Au₃Cu₃Sn₂ in Pmm2, no. 25 | vdW-DF-C09 | volume of the unit cell (8 atoms) 133.0 Å³ | volume per atom 16.62 Å³
Sr₂PdAl₂ in Immm, no. 71 | r2SCAN | volume of the unit cell 260.1 Å³ | number of formula units Z 2
In₂AlGa₂P₄As in Cm, no. 8 | PBEsol | volume of the unit cell 452.4 Å³ | number of atoms in the cell 20 | volume per atom 22.62 Å³
Al3GaO4 in C2 | PET-OMat-S (machine-learned potential) | volume of the unit cell (16 atoms) 211.8 Å³
IrAl₃ in P6₃/mmc, no. 194 | rSCAN | volume of the unit cell (Z = 2) 121.9 Å³
Hf2PdNi3Al2 in P-4m2 | PBEsol | volume of the unit cell 114.4 Å³ | number of formula units Z 1
antiferrodistortive SrTiO₃ | PBE | volume of the unit cell 243.6 Å³ | number of atoms in the cell 20 | volume per atom 12.18 Å³
FeTiN₂ in R3̄m, no. 166 | r2SCAN | volume of the unit cell (hexagonal axes) 114.2 Å³ | number of atoms in the cell 12